[r2SCAN meta-GGA] tetragonal MgPd4Al3 (space group P4/mmm, no. 123): spectral reflectance R(λ) at 450 nm = 20 %, spectral reflectance R(λ) at 550 nm = 59 %, spectral reflectance R(λ) at 633 nm = 86 %, spectral reflectance R(λ) at 650 nm = 89 %
[HSE06 hybrid DFT] Ge, substitutional Bi adjacent to substitutional N: net magnetic moment of the defect with charge 0 = 0 μB